Simulation summary

compound	symmetry	functional	formation energy [eV per atom]
Al₄CuPtCaSr	P1	DFT-PBEsol	-0.56
Mg₃B₂Te₆	R3̄c	DFT (r2SCAN)	-0.24
Pd4Au2Ag3	C2/m	hybrid DFT (HSE06)	-0.14
Ti5Ta4W2	P-1	DFT (r2SCAN)	0.04